FeRh2S4 (P-1, No. 2) by HISS (remark: doubtful: the cell isn't fully relaxed) → highest spin moment of any atom 3.530 Bohr magnetons
RbCeSe2 (R-3m, No. 166) by r2SCAN → highest spin moment of any atom 1.001 Bohr magnetons